{"compound": "ZnAgCu", "space_group": "I4mm", "method": "SOGGA", "volume of the conventional unit cell (6 atoms) [Å³]": 81.96, "volume per atom [Å³]": 13.66}
{"compound": "Pb7SnS6Se2", "space_group": "P2/m", "method": "DFT (PBEsol)", "unit cell volume (Z = 1) [Å³]": 417.6}
{"compound": "Pd2TiIn", "space_group": "Fm-3m", "method": "PET-MAD (a learned potential that was trained on r²SCAN), at its own relaxed structure and not DFT's", "unit-cell volume [Å³]": 262.6, "number of atoms in the cell": 16}
{"compound": "ordered AlP0.6As0.4", "space_group": "R3m", "method": "r²SCAN+D4", "conventional cell volume (hexagonal axes) [Å³]": 637.7, "number of atoms in the cell": 30}
{"compound": "Ba2Pd6SiAs", "space_group": "R-3m", "method": "r2SCAN meta-GGA", "unit cell volume (hexagonal axes) [Å³]": 640.2, "number of atoms in the cell": 30}
{"compound": "Ti2SiWC4", "space_group": "Cm", "method": "DFT (PBEsol)", "cell volume V (16 atoms) [Å³]": 194.4, "volume per atom [Å³]": 12.15}
{"compound": "VWO5", "space_group": "P4/n", "method": "r²SCAN+U+rVV10", "unit-cell volume [Å³]": 180.2, "number of formula units Z": 2, "volume per atom [Å³]": 12.87}
{"compound": "As2S2Te", "space_group": "I41md", "method": "PBEsol+D3", "remark": "doubtful: it relaxed to a cell whose proportions differ from the given one's by over 8%", "unit-cell volume [Å³]": 465.3, "number of formula units Z": 4}
{"compound": "SrRh5P2", "space_group": "Immm", "method": "HSE06 hybrid DFT", "volume of the unit cell [Å³]": 250.5, "number of formula units Z": 2, "volume per atom [Å³]": 15.66}
{"compound": "BaLaV2O5", "space_group": "P4/mmm", "method": "r²SCAN+D3(BJ)-ATM", "conventional cell volume [Å³]": 119.2, "number of formula units Z": 1, "volume per atom [Å³]": 13.24}
{"compound": "Hf2Ti3ZrN6", "space_group": "P-3m1", "method": "r²SCAN+rVV10", "unit cell volume [Å³]": 127.2, "number of atoms in the cell": 12, "volume per atom [Å³]": 10.60}
{"compound": "GePtS3Se", "space_group": "C2/m", "method": "DFT (PBEsol)", "unit-cell volume (Z = 4) [Å³]": 487.5, "volume per atom [Å³]": 20.31}
{"compound": "Si3P4", "space_group": "I-42m", "method": "r2SCAN meta-GGA", "unit cell volume [Å³]": 267.0, "number of formula units Z": 2}
{"compound": "W4O6I5Br3", "space_group": "P1", "method": "rev-vdW-DF2", "unit cell volume [Å³]": 449.2, "number of formula units Z": 1}
{"compound": "chalcopyrite CuInTe2", "method": "WC", "unit cell volume [Å³]": 485.6, "number of formula units Z": 4}
{"compound": "Cd3S2Se", "space_group": "Cmc21", "method": "Stillinger-Weber (force field)", "unit cell volume [Å³]": 618.0, "number of atoms in the cell": 24}